DFT results

MgCu2-type cerium dialuminide
functional: PBE
modulus of elasticity in shear: 50 GPa
Young's modulus: 121 GPa

VMnN2 in Cmcm, No. 63
functional: r2SCAN
largest site-resolved magnetic moment: 3.22 μB
energy by which FM order is favored over the best competing order: -92 meV per magnetic atom